Formula, Space group, Method, Result
PbLiNaK2O4, Cm, SevenNet-l3i5 (machine-learned potential), conventional cell volume (Z = 2) 285.7 Å³; volume per atom 15.87 Å³
PtMnF6, R-3, r²SCAN+U, volume of the conventional unit cell (hexagonal axes) 317.5 Å³; number of formula units Z 3
Al5P2As3, R3m, GFN1-xTB (tight binding), volume of the unit cell (hexagonal axes) 644.7 Å³; number of formula units Z 3
Ho2Ba3P4S16, Pbcn, r²SCAN+D4, cell volume (100 atoms) 2472 Å³; volume per atom 24.72 Å³